DFT results

Task: estimate the PET-MAD-S 1.6 (machine-learned potential) result for trigonal GaAlBN$_3$ in No. 156.
Answer: conventional cell volume 55.39 Å³, number of formula units Z 1 and volume per atom 9.231 Å³

Task: estimate the SG4 result for orthorhombic Ta$_3$Ru$_4$Cu in No. 47.
Answer: cell volume 118.6 Å³, number of atoms in the cell 8 and volume per atom 14.82 Å³